Simulation summary

r2SCAN+rVV10 run on Sr5Sn2As6 in Pbam (remark: without LO-TO splitting) finished: highest-frequency Γ mode without LO–TO splitting = 228 cm^-1
r2SCAN+U run on CoF6Fr3 in P-1, triclinic finished: electron density-of-states effective mass = 20 m_e, CB effective density of states at 300 K = 2.3e+21 per cm³, CB1–CB2 separation within the CBM spin channel = 0.16 eV, hole density-of-states effective mass = 23 m_e, effective density of states in the valence band at 300 K = 2.7e+21 per cm³, energy offset ΔE to the next same-spin valence band = 0.00 eV
DFT (PBEsol) run on Ba2AuN in R3m finished: ΔH_f = -0.6 eV per atom
DFT (r2SCAN) run on LaYIn6 in P4/mmm, (113) surface finished: E_vac − E_F = 3.7 eV
DFT (r2SCAN) run on NiS2Ti in Pnma, orthorhombic finished: size of the Ti NMR quadrupolar coupling C_Q = 6.48 MHz, frequency of the uppermost Ti NQR line = 1.31 MHz
r2SCAN+rVV10 run on Bi4Ca3Mn4Te in R-3m, rhombohedral finished: ΔH_f = -0.7 eV per atom
hybrid DFT (HSE06) run on PtGe2(100)/Ge(001) interface with Sb substituted for Ge, 1.55×10¹⁴ per cm² (remark: the contact is strongly strained; the reference site may not be converged; a lone dopant may differ; an idealized interface; the same calculation in r2SCAN failed its lab check) finished: E(impurity at interface) − E(impurity in bulk Ge) = -1.37 eV, interfacial segregation energy relative to bulk PtGe2 = -0.72 eV, partitioning energy (bulk PtGe2 minus bulk Ge) = -0.65 eV
r2SCAN with HSE06 band edges run on barium pyrosulfate in P-1, triclinic, H(i), in the growth that favours it most finished: E_f(q = +1, E_F = E_VBM) = -1.70 eV, E_f(q = -1, E_F = E_VBM) = 4.10 eV